DFT results

r²SCAN predicts that PtTiS2 in R-3m has a total spin moment of 0.00 μB per formula unit. r2SCAN+rVV10 gives InSe2 in C2/m a magnetic moment of 0.00 μB per formula unit. r²SCAN gives Gd10Lu3Sc3O24 in R-3 (remark: the magnetic order is undecided) a magnetic moment of 0.00 μB/formula unit. r²SCAN gives BaPdAl in I41md a total spin moment per formula unit of 0.00 μB.